DFT results

monoclinic zirconia [P2<sub>1</sub>/c, no. 14], nitrogen substituting for oxygen paired with a missing oxygen atom by HSE06 (remark: N_O–v_O(+6) may not be converged) → (+4/+6) CTL above the VBM 1.28 eV, (+4/+6) CTL below the CBM 3.92 eV
Sr<sub>6</sub>Pd<sub>5</sub>O<sub>15</sub> [C2, no. 5], chlorine substituting for oxygen, 4c lattice site at (0.14, 0.85, 0.85) in reduced coordinates by HSE06 → (0/+1) CTL above the VBM 1.27 eV, (0/+1) CTL below the CBM 1.27 eV
HfZrO4 [Pc], vacancy of Hf next to interstitial H, an ordered alloy by r2SCAN → (−3/−1) CTL above the VBM 0.79 eV
zinc-blende aluminum nitride, native aluminum interstitial by HSE06 (remark: further charges may be stable) → (+2/+3) CTL above the VBM 3.55 eV, (+2/+3) CTL below the CBM 1.00 eV, (+1/+2) CTL above the VBM 4.08 eV, (+1/+2) CTL below the CBM 0.47 eV, (0/+1) CTL above the VBM 4.48 eV, (0/+1) CTL below the CBM 0.08 eV
Li2Ba2SbAs [P-6m2], C on Sb's site by r²SCAN+rVV10 with HSE06 band edges → (0/+1) CTL above the VBM 0.19 eV, (0/+1) CTL below the CBM 1.15 eV, (−1/0) CTL above the VBM 0.68 eV, (−1/0) CTL below the CBM 0.66 eV
SrMg2S3 [P-3m1], F on S's site, site 2d at 1/3 2/3 0.8 by HSE06 → (0/+1) CTL above the VBM 3.50 eV, (0/+1) CTL below the CBM 0.03 eV
AgCuAl<sub>2</sub>Te<sub>4</sub> [I-42m, no. 121], cobalt substituting for copper by r²SCAN+rVV10 with HSE06 band edges (remark: further charges may be stable) → (0/+1) CTL above the VBM 0.53 eV, (0/+1) CTL below the CBM 0.96 eV
MgZnO<sub>2</sub> [Pmc2<sub>1</sub>, no. 26], native oxygen interstitial by r²SCAN with HSE06 band edges (remark: further charges may be stable) → (0/+1) CTL above the VBM 0.71 eV, (0/+1) CTL below the CBM 3.15 eV, (−2/0) CTL above the VBM 3.03 eV, (−2/0) CTL below the CBM 0.83 eV
Bi2Ti4O11 [C2/c], Ti vacancy, site 8f at 0.15 0.26 0.02 by HSE06 (remark: further charges may be stable) → (+1/+2) CTL above the VBM 1.18 eV, (+1/+2) CTL below the CBM 2.42 eV, (−4/+1) CTL above the VBM 1.28 eV, (−4/+1) CTL below the CBM 2.32 eV
Ba<sub>4</sub>Hf<sub>3</sub>O<sub>10</sub> [I4/mmm, no. 139], nitrogen substituting for oxygen, 4c lattice site at (0, 0.5, 0) in reduced coordinates by r²SCAN with HSE06 band edges → (0/+1) CTL above the VBM 1.49 eV, (0/+1) CTL below the CBM 3.70 eV, (−1/0) CTL above the VBM 2.07 eV, (−1/0) CTL below the CBM 3.12 eV
monoclinic hafnium oxide [P2<sub>1</sub>/c, no. 14], silicon substituting for hafnium paired with a copper interstitial by r2SCAN → (+2/+3) CTL above the VBM 0.37 eV, (+1/+2) CTL above the VBM 1.76 eV, (0/+1) CTL above the VBM 3.29 eV, (−1/0) CTL above the VBM 3.75 eV
GeAt<sub>4</sub>O<sub>12</sub> [P-1, no. 2], missing oxygen atom, site multiplicity 2, Wyckoff letter i, coordinates 0.16, 0.24, 0.88 by HSE06 (remark: further charges may be stable) → (0/+2) CTL above the VBM 1.24 eV, (0/+2) CTL below the CBM 2.06 eV